Calculated properties

Task: estimate the r2SCAN result for B4CeCo6Hf [No. 191] (ISPIN = 1).
Answer: shear modulus 125 GPa and Young's modulus 317 GPa

Task: estimate the PBE result for theta-tantalum nitride.
Answer: shear modulus 240 GPa and Young's modulus 582 GPa
Experimentally, TaN (hexagonal) has a Young's modulus of 590 GPa.

Task: estimate the r2SCAN result for Sc2TiAlC4 [Immm].
Answer: shear modulus 142 GPa and Young's modulus 341 GPa

Task: estimate the r2SCAN result for FeGeOsTi [No. 216].
Answer: shear modulus 128 GPa and Young's modulus 329 GPa

Q: What does PBE give for A15 GeV3 [No. 223]?
A: The shear modulus is 48.1 GPa and the Young's modulus is 133 GPa.

Q: What does r2SCAN give for Be2EuP2 [No. 164]?
A: The shear modulus is 60.6 GPa and the Young's modulus is 146 GPa.

Q: What does r2SCAN+rVV10 give for Cu2MgBr4 [I-42m]?
A: The shear modulus is 10 GPa and the Young's modulus is 26 GPa.

Q: What does r2SCAN give for PtS2Ta [No. 194]?
A: The shear modulus is 66 GPa and the Young's modulus is 172 GPa.

Task: estimate the r2SCAN+rVV10 result for Po2Ru [No. 60].
Answer: shear modulus 62 GPa and Young's modulus 154 GPa

Task: estimate the r2SCAN result for B3Ga2Mo3Zn [No. 63].
Answer: shear modulus 127.5 GPa and Young's modulus 321 GPa

Task: estimate the r2SCAN result for Ba2LaO6U [No. 14].
Answer: shear modulus 48 GPa and Young's modulus 127 GPa

Q: What does r2SCAN+rVV10 give for RbSe2V [No. 70] (ISPIN = 1)?
A: The shear modulus is 10.2 GPa and the Young's modulus is 26.5 GPa.

Q: What does PBE give for B2Mo5Pt [No. 140]?
A: The shear modulus is 115 GPa and the Young's modulus is 303 GPa.

Q: What does r2SCAN+rVV10 give for spinel Al2HgSe4?
A: The shear modulus is 27 GPa and the Young's modulus is 72 GPa.

Q: What does r2SCAN give for Cu2O4Sr [No. 69] (ISPIN = 1)?
A: The shear modulus is 34 GPa and the Young's modulus is 89 GPa.

Task: estimate the r2SCAN result for Co2InSc2 [No. 127].
Answer: shear modulus 44 GPa and Young's modulus 113 GPa

Task: estimate the r2SCAN+rVV10 result for BrCu2GaS2 [No. 119].
Answer: shear modulus 26 GPa and Young's modulus 70 GPa

Task: estimate the r2SCAN result for orthorhombic Ag3Sn.
Answer: shear modulus 26 GPa and Young's modulus 72 GPa
Experimentally, it has a Young's modulus of 99 GPa (296 K).

Task: estimate the r2SCAN result for Cu2O5WZn [No. 85].
Answer: shear modulus 25.2 GPa and Young's modulus 70 GPa

Q: What does r2SCAN give for As2Ti2V [No. 139]?
A: The shear modulus is 66 GPa and the Young's modulus is 172 GPa.

Task: estimate the r2SCAN result for YZn2 [P6/mmm].
Answer: shear modulus 48 GPa and Young's modulus 118 GPa

Task: estimate the r2SCAN result for S3U2Y2 [No. 166].
Answer: shear modulus 83 GPa and Young's modulus 204 GPa

Task: estimate the r2SCAN result for Hf2InPd2 [No. 127].
Answer: shear modulus 58 GPa and Young's modulus 153 GPa

Task: estimate the PBE result for B2Ir7Lu3 [No. 166] (ISPIN = 1).
Answer: shear modulus 78 GPa and Young's modulus 209 GPa

Task: estimate the r2SCAN result for ErFe4P2 [P42/mnm].
Answer: shear modulus 65 GPa and Young's modulus 169 GPa

Q: What does r2SCAN give for CdNTh3 [No. 221]?
A: The shear modulus is 47 GPa and the Young's modulus is 120 GPa.

Task: estimate the r2SCAN result for LuNiIn2 [Cmcm].
Answer: shear modulus 48 GPa and Young's modulus 122 GPa

Q: What does r2SCAN+rVV10 give for AgCuK2O4 [No. 38]?
A: The shear modulus is 18 GPa and the Young's modulus is 46 GPa.

Q: What does PBE give for BHZr [No. 194]?
A: The shear modulus is 130 GPa and the Young's modulus is 315 GPa.

Task: estimate the r2SCAN result for ThSn [Cmcm] (no spin).
Answer: shear modulus 32 GPa and Young's modulus 85 GPa

Task: estimate the r2SCAN+rVV10 result for MnFeO3(OH) [Pc].
Answer: shear modulus 108 GPa and Young's modulus 274 GPa

Q: What does r2SCAN give for RhSiY [No. 189]?
A: The shear modulus is 71 GPa and the Young's modulus is 181 GPa.